Simulation summary

BaCuP2O7 (space group P-1, no. 2), temp. 600 K by r2SCAN meta-GGA -> median speed (heat carriers along the best direction) 1.9 km/s, median lifetime (heat carriers along the best direction) 1.2 ps